First-principles data

TiMoPtCu in Pmmm | r2SCAN+rVV10 | unit cell volume: 57.30 Å³ | number of atoms in the cell: 4
Na2InGa in F-43m | SevenNet-l3i5 (machine-learned potential) | unit cell volume (16 atoms): 380.2 Å³
RuMnGe in P63/mmc | DFT-r2SCAN (remark: doubtful) | conventional cell volume (6 atoms): 84.51 Å³ | volume per atom: 14.08 Å³
Li2CO3 in C2/m | PBE+D3 | volume of the unit cell (Z = 4): 212.5 Å³
Pt3CoSi8 in Pm-3m | MACE-MPA-0 (machine-learned potential) | unit cell volume: 186.9 Å³ | number of atoms in the cell: 12
Cd2OTe in I-42d | DFT-HSE06 | unit cell volume: 381.0 Å³ | number of formula units Z: 4
NaRbFrSb in P-3m1 | vdW-DF-cx | cell volume (Z = 2): 349.0 Å³
CrAu2PtO6 in Cmcm | r2SCAN+U | unit cell volume (Z = 4): 642.8 Å³
Zn3AgMg2 in R-3m | PET-MAD-S 1.6 (machine-learned potential) | volume of the conventional unit cell (hexagonal axes, 18 atoms): 299.0 Å³
Tl3YLa2S3TeSe2 in P1 | TM | cell volume: 358.8 Å³ | number of formula units Z: 1
Zn8PdNi3 in Pm-3m | MS-PBEl | unit cell volume: 184.1 Å³ | number of atoms in the cell: 12 | volume per atom: 15.34 Å³
AlLiPI in P63mc | DFT-PBEsol | volume of the conventional unit cell: 204.3 Å³ | number of atoms in the cell: 8
ZnSnPbSe3 in I4mm | DFT-r2SCAN | unit cell volume (12 atoms): 315.0 Å³
Mo2ScTlO8 in P-3m1 | r2SCAN+rVV10 | volume of the unit cell: 211.7 Å³ | number of formula units Z: 1
Ac3Th6C7 in P-3m1 | r2SCAN+rVV10 | unit-cell volume: 366.1 Å³ | number of atoms in the cell: 16
La2Cu4Ge3As in P4mm | DFT-r2SCAN | cell volume: 181.4 Å³ | number of formula units Z: 1
MnTl2SiS4 in I-42m | SevenNet-l3i5 (machine-learned potential) | cell volume V: 399.2 Å³ | number of atoms in the cell: 16
Hg5Se2Te3 in R3m | PET-MAD-S 1.6 (machine-learned potential) | unit cell volume (hexagonal axes): 996.0 Å³ | number of formula units Z: 3 | volume per atom: 33.20 Å³
Zn8Ag5Cd3 in Pm-3m | DFT-PBEsol | volume of the unit cell: 253.9 Å³ | number of formula units Z: 1 | volume per atom: 15.87 Å³
L12 Mg3In in Pm-3m | DFT-PBE (remark: doubtful) | unit-cell volume (4 atoms): 91.42 Å³ | volume per atom: 22.85 Å³
ordered Ge0.2Si0.8 in I-4m2 | DFT-HSE06 | cell volume: 412.1 Å³ | number of atoms in the cell: 20
AgCa2Sb2 in C2/m | r2SCAN+rVV10 | unit cell volume (20 atoms): 539.6 Å³
GeSiN2O in Cm | DFT-PBEsol | unit cell volume (Z = 4): 256.5 Å³
GaO in P63/mmc | DFT-HSE06 | cell volume V: 110.0 Å³ | number of formula units Z: 4
NbTa3Si2 in Fmm2 | PET-OMat-S (machine-learned potential) | volume of the conventional unit cell: 391.0 Å³ | number of formula units Z: 4
Ni2LuB2C in I4/mmm | PET-MAD-S 1.6 (machine-learned potential) | unit cell volume: 124.7 Å³ | number of formula units Z: 2
ordered PbTe0.5S0.5 in P4/mmm | DFT-PBEsol | unit-cell volume (4 atoms): 121.4 Å³ | volume per atom: 30.35 Å³
Mg8CeC in P4/nmm | DFT-r2SCAN | conventional cell volume: 434.6 Å³ | number of atoms in the cell: 20 | volume per atom: 21.73 Å³
quartz (SiO2) in P3221 | SevenNet-0 (machine-learned potential) | volume of the unit cell (9 atoms): 120.3 Å³
B4AlSbAs4 in Cm | DFT-PBE | unit cell volume: 331.4 Å³ | number of formula units Z: 2 | volume per atom: 16.57 Å³
Al7Pd16Ca6 in Fm-3m | DFT-r2SCAN | volume of the conventional unit cell (Z = 4): 2020 Å³ | volume per atom: 17.41 Å³
Ag4BaAs2 in R-3m | DFT-r2SCAN | cell volume V (hexagonal axes): 465.6 Å³ | number of formula units Z: 3